formula & symmetry & theory & result \\
\hline
cubic Fe$_4$Co$_8$Al$_3$Si & Pm$\bar{3}$m & DFT (r2SCAN) & unit cell volume (Z = 1) 179.5 Å³ \\
rhombohedral HfSn$_5$N$_8$ & R$\bar{3}$m & PET-OMat-S (machine-learned potential) & volume of the unit cell (hexagonal axes) 571.9 Å³; number of formula units Z 3 \\
3C-GaP & - & GFN1-xTB (tight binding) & unit cell volume (8 atoms) 180.2 Å³; volume per atom 22.53 Å³ \\
tetragonal Cu$_4$Mg$_8$Al$_3$GeSe$_{16}$ & P$\bar{4}$2m & r2SCANh & cell volume V 1545 Å³; number of atoms in the cell 64 \\